Computed values

r²SCAN predicts that half-Heusler hafnium nickel stannide has a density of states effective mass for electrons of 1.6 m0, a 300 K effective density of conduction-band states N_C of 5.2e+19 per cm³, an energy separation to the next conduction band of 1.76 eV, an effective mass of a hole (m*_h) of 0.73 m0, a DOS effective mass m*_DOS (holes) of 2.9 m0 and a N_v at 300 K of 1.2e+20 per cm³. r2SCAN+rVV10 gives Pr3OsI3 (P2_1/m, No. 11) a density of states effective mass for electrons of 2.0 m0, a 300 K effective density of conduction-band states N_C of 6.9e+19 per cm³, an energy separation to the next conduction band of 0.06 eV, an effective mass of a hole (m*_h) of 0.63 m0, a DOS effective mass m*_DOS (holes) of 2.3 m0 and a N_v at 300 K of 8.8e+19 per cm³. r2SCAN+U gives Cs3UF8 (P6_3mc, No. 186) a density of states effective mass for electrons of 30 m0, a 300 K effective density of conduction-band states N_C of 4e+21 per cm³, a gap to the next-higher conduction band in the same spin channel of 0.00 eV, an absolute energy difference between the majority- and minority-spin conduction band edges of 0.29 eV, a DOS effective mass m*_DOS (holes) of 20 m0 and a N_v at 300 K of 2.2e+21 per cm³. r2SCAN+U predicts that CsMgUBr6 (P-31c, No. 163) has a density of states effective mass for electrons of 6.8 m0, a 300 K effective density of conduction-band states N_C of 4.5e+20 per cm³, a gap to the next-higher conduction band in the same spin channel of 0.00 eV, an absolute energy difference between the majority- and minority-spin conduction band edges of 0.23 eV, a DOS effective mass m*_DOS (holes) of 35 m0 and a N_v at 300 K of 5.2e+21 per cm³. r²SCAN predicts that Y2Bi2O7 (P21) has a density of states effective mass for electrons of 5.6 m0, a 300 K effective density of conduction-band states N_C of 3.3e+20 per cm³, an energy separation to the next conduction band of 0.21 eV, an effective mass of a hole (m*_h) of 11 m0, a DOS effective mass m*_DOS (holes) of 15 m0 and a N_v at 300 K of 1.5e+21 per cm³. r²SCAN predicts that RbNdO2 (R-3m, No. 166) has a density of states effective mass for electrons of 1.4 m0, a 300 K effective density of conduction-band states N_C of 4e+19 per cm³, an energy separation to the next conduction band of 2.22 eV, an effective mass of a hole (m*_h) of 2.7 m0, a DOS effective mass m*_DOS (holes) of 9.9 m0 and a N_v at 300 K of 7.8e+20 per cm³. r²SCAN predicts that cubic double perovskite Sr2AlSbO6 has a density of states effective mass for electrons of 0.33 m0, a 300 K effective density of conduction-band states N_C of 4.8e+18 per cm³, an energy separation to the next conduction band of 2.90 eV, an effective mass of a hole (m*_h) of 1.7 m0, a DOS effective mass m*_DOS (holes) of 4.9 m0 and a N_v at 300 K of 2.7e+20 per cm³. r2SCAN+rVV10 predicts that TlPdH2Cl8 (P-1) has a density of states effective mass for electrons of 9.6 m0, a 300 K effective density of conduction-band states N_C of 7.5e+20 per cm³, a gap to the next-higher conduction band in the same spin channel of 0.00 eV, a DOS effective mass m*_DOS (holes) of 17 m0, a N_v at 300 K of 1.8e+21 per cm³ and a VB1–VB2 splitting in the spin channel of the VBM of 0.49 eV.